| Formula | Symmetry | Method | Unit cell volume [Å³] | Number of formula units Z |
|---|---|---|---|---|
| yttrium zirconium nitride (Y2ZrN3) | P-3m1 | DFT (r2SCAN) | 81.66 | 1 |